Formula	Space group	Functional	Volume [Å^3/atom]
CaLaBiZrO6	R3	BLYP	16.1